Simulation summary

According to LDA, Rb2K2BeAs2 (space group R-3m) has a mean electron effective mass of 0.25 m_e.

According to r²SCAN+U, Rb8Co3O8 (space group C2/m) has a hole mass (at 2° from c) of 8.2 m_e.

According to r²SCAN+U, BaFeMo2O8 (space group C2/m) has a formation energy of -2.23 eV/atom.

According to r²SCAN+rVV10, diindium selenide (space group P-3m1) has an electrons per atom (filled shells, In 5s) of 1.4, a band centre from the Fermi level (filled shells, In 5s) of -4.95 eV, an electrons per atom (filled shells, In 5p) of 1.5, an electrons per atom (filled shells, Se 4p) of 4.5 and a band centre from the Fermi level (filled shells, Se 4p) of -3.94 eV.

At the r²SCAN+rVV10 level, C26H32N4O8Zn (space group P-1) shows an electron density of states mass of 5.5 m_e, an effective density of conduction states at 300 K of 3.3e+20 per cm³, a distance to the next conduction band of 0.12 eV, a hole mass of 21 m_e, a hole density of states mass of 12 m_e and an effective density of valence states at 300 K of 1.1e+21 per cm³.

According to r²SCAN, Rb2Sr2(CO3)3 (space group I213) has a powder d of 0.17 pm/V, a largest d with pump and harmonic polarised alike of 0.23 pm/V, a refractive index of 1.588 and a Miller ratio of 0.049 pm/V.

At the HSE06 + spin-orbit coupling level, p-type conduction in barium monosilicide (space group Cmcm) shows a highest power factor over relaxation time (300 K) of 1.1 ×10¹⁰ W/(m K² s), a highest power factor over relaxation time (600 K) of 3.1 ×10¹⁰ W/(m K² s) and a highest power factor over relaxation time (900 K) of 4.0 ×10¹⁰ W/(m K² s).

According to r²SCAN, Zn5TeSe4 (space group I-4m2) has a nearest neighbours (Zn–Se) of 2.47 Å and a nearest neighbours (Zn–Te) of 2.60 Å.